Within OFR2, Cs$_{3}$Bi$_{3}$Se$_{5}$S in Cm, No. 8 is found to have a calculated band gap of 1.15 eV.